Nb4ZnC2As (P-6m2), -0.75% biaxial strain in the (0001) plane by DFT (PBEsol) => density of states within about 0.2 eV of the Fermi level 0.361 states/eV per atom, energy relative to the unstrained cell 1.844 meV/atom, mean in-plane stress, positive in tension -2.360 GPa
NbSnAs (P4/nmm), keeping the NbGeAs lattice by DFT (PBEsol) => density of states within about 0.2 eV of the Fermi level 0.290 states/eV per atom
Ti6NO (R-3) by DFT-LDA => density of states within about 0.2 eV of the Fermi level 0.655 states/eV per atom
Pt2NiAg, film, in (11-20) orientation,, slab thickness of about 8 Å by HSE06 hybrid DFT => density of states within about 0.2 eV of the Fermi level 0.306 states/eV per atom, spin polarisation near the Fermi level -23.96 %, largest spin moment on one atom 1.436 μB
Zr2Mo3Ni (R-3m) by r2SCAN+rVV10 => density of states within about 0.2 eV of the Fermi level 0.992 states/eV per atom
Heusler MnFe2Si, +1.5% strain along [001], no Poisson relaxation by r2SCAN+SOC => density of states within about 0.2 eV of the Fermi level 0.851 states/eV per atom, largest spin moment on one atom 2.866 μB, largest orbital moment on one atom, in size 0.020 μB
TaVC2 (Pmmn) by HSE12s+SOC => density of states within about 0.2 eV of the Fermi level 0.357 states/eV per atom
LiAuTe (F-43m) by DFT-LDA => density of states within about 0.2 eV of the Fermi level 0.063 states/eV per atom, shear modulus (Hill average) 21.14 GPa, Young's modulus (Hill average) 57.49 GPa, elastic constant C11 84.78 GPa, elastic constant C12 60.18 GPa, elastic constant C44 30.38 GPa
Cd5Cu (Pmmm) by WC => density of states within about 0.2 eV of the Fermi level 0.288 states/eV per atom
Ca2CuSi (Amm2) by LAK => density of states within about 0.2 eV of the Fermi level 0.475 states/eV per atom, mean Fermi velocity 4.144 10⁵ m/s
Co4Ga3Pb (P4/mmm), on the lattice of Co4Ga3Ge by r2SCAN meta-GGA => density of states within about 0.2 eV of the Fermi level 0.410 states/eV per atom, spin polarisation near the Fermi level 17.11 %, largest spin moment on one atom 0.698 μB
ordered Ge0.5Si3.5C (Imm2), [010], [001] shear strain component = +0.75% by GFN1-xTB (tight binding) => density of states within about 0.2 eV of the Fermi level 0.064 states/eV per atom